When MgV2Ru3 (P4/mmm) is calculated with DFT-r2SCAN, the mean imaginary part of the interband dielectric function from 800 to 2500 nm is 38. We ran r2SCAN+D4 on orthorhombic SrCaCdAsSb (Cmc21, orthorhombic) (+2% uniaxial strain along [100], other dimensions held) and found that its computed direct band gap is 0.951 eV. When orthorhombic FeO (iron(II) oxide) (Immm, orthorhombic) is calculated with r2SCAN+U, the calculated density is 5.84 g/cm3. Experimentally, FeO (cubic, Fm-3m) has a density of 5700 kg/m³, or 5.7 g/cm³ (298 K). When holes in Sr2GeTe2S2 (P21/m) is calculated with HSE06 + spin-orbit coupling, the thermopower S with 1e+18 carriers/cm³ at 900 K is 533 μV/K, the thermopower S with 1e+19 carriers/cm³ at 900 K is 363 μV/K, the thermopower S with 1e+20 carriers/cm³ at 900 K is 182 μV/K and the thermopower S with 1e+21 carriers/cm³ at 900 K is 56 μV/K. When hexagonal KV3O6(SeO3)2 (P63, hexagonal) is calculated with DFT-r2SCAN, the enthalpy of formation is -1.9 eV/atom. When monoclinic Li2CrTi2S6 (C2/m, monoclinic) is calculated with r2SCAN shifted to the HSE06 gap, the index of refraction along b at a wavelength of 589 nm is 2.46, the refractive index approximately perpendicular to (001) at a wavelength of 589 nm is 2.70 and the refractive index at 589 nm for light polarized at 7° to a is 3.52. When LiYNiSi (F-43m) is calculated with MACE-MPA-0 (machine-learned potential), the softest optical mode frequency at q = 0 (negative if unstable) is 166.3 cm^-1. We ran r2SCAN+U shifted to the HSE06 gap on rhombohedral MgNi4O8 (R-3m, rhombohedral) and found that its computed absorption onset relative to the band gap is 0.57 eV, its threshold energy for direct absorption of 10 per micrometer is 3.03 eV, its α_dir(589 nm) is 0.0080 per μm and its maximum theoretical PV efficiency for a 0.5-micrometer-thick absorber (direct absorption only) is 9.6 %. We ran AM05 on SrAg2PbGe (C2) and found that its density of states N(E) averaged over approximately EF ± 0.4 eV is 0.316 states/eV per atom. When the (010) surface of monoclinic CoGe (C2/m) (ending in CoGe over CoGe) is calculated with DFT-r2SCAN, the Co surface-atom displacement along the outward normal, referenced to the slab center is -0.10 angstrom and the Ge surface-atom displacement along the outward normal, referenced to the slab center is 0.04 angstrom. When orthorhombic LaCe2Pd4Si4 (Immm, orthorhombic) is calculated with DFT-r2SCAN, the Ce 4f electron count per atom (filled states) is 1.1, the Ce 4f-band center vs. EF (occupied states) is -0.37 eV, the Pd 4d electron count per atom (filled states) is 9.2, the Pd 4d-band center vs. EF (occupied states) is -3.76 eV, the Si 3p electron count per atom (filled states) is 2.9 and the Si 3p-band center vs. EF (occupied states) is -2.83 eV. When monoclinic Lu6YIn5O18 (Cm, monoclinic) is calculated with r2SCANh, the volume is 14 Å³ per atom. When Ge substituting for S in Cu3AsS4 (P-43m) (1 in 16) is calculated with DFT-r2SCAN, the length of lattice vector a is 5.286 angstrom, the ⟨dNN⟩ (dopant site, 4-fold coordination) is 2.461 angstrom and the per-atom volume change ΔV/V0 is 1.423 %. When Ni2PtAl3 (Cmmm) is calculated with DFT-r2SCAN, the calculated density is 8.574 g/cm3, the mean nearest-neighbour distance is 2.502 angstrom, the length of lattice vector a is 4.124 angstrom, the b-axis lattice constant is 12.32 angstrom, the c lattice constant is 3.000 angstrom and the average distance from the Pt site to its 14 nearest neighbors is 2.732 angstrom. When tetragonal ZnGeN2 (zinc germanium nitride) (I-42d, tetragonal) (-0.5% biaxial strain in the (001) plane) is calculated with DFT-HSE06, the computed direct band gap is 3.051 eV. In the lab, unstrained ZnGeN2 (orthorhombic, Pna21) shows a band gap of 3.3 eV (direct). When monoclinic La6SiSe2S3 (C2/m, monoclinic) is calculated with r2SCAN+rVV10 (remark: metallic, and in good metals electrons carry most of the heat), the ratio of bulk to shear moduli (K/G) is 1.84, the longitudinal sound velocity vL is 4.83 km s⁻¹, the transverse elastic wave velocity vt is 2.71 km s⁻¹, the average elastic wave velocity vm is 3.01 km s⁻¹, the θ_Debye is 299 K and the κph,min is 0.63 W/(m·K).